Simulation summary

Formula; Space group; Case; Method; Remark; Longitudinal wave speed cL in a polycrystal [km s⁻¹]; Transverse wave speed cT in a polycrystalline solid [km s⁻¹]; θD from elastic constants [K]
Y₆ZnHg₃In₂ intermetallic; #107; -; GGA-PBEsol; -; 3.594; 1.779; 204.6
FeNi₂S₄ (iron nickel sulfide); #12; in the unit cell of FeV₂S₄; r2SCAN meta-GGA; doubtful; 5.399; 2.955; 393.0
MnRhCoGa intermetallic; #216; -; GGA-PBEsol; -; 5.923; 3.102; 447.1
WPd₃ intermetallic; #223; -; EAM (force field); -; 4.323; 1.676; 224.3
CdPtSn intermetallic; #216; -; PET-MAD-S 1.6 (machine-learned potential); -; 3.378; 1.341; 162.1
Ti₃NbSi₂ (titanium niobium silicide); #65; -; GGA-PBEsol; -; 6.610; 3.371; 454.9
Pd5PtAg2; P2/m; -; GGA-PBEsol; -; 4.523; 2.100; 285.2
Li9NO3; Pm-3m; -; MACE-MPA-0+D3(BJ) (machine-learned potential); -; 9.885; 5.981; 984.2
Na2AcYTe3S; Pm; -; GGA-PBEsol; -; 2.993; 1.754; 183.4
La₂AuGe (lanthanum gold germanide); #225; -; SevenNet-l3i5 (machine-learned potential); -; 3.170; 1.287; 144.6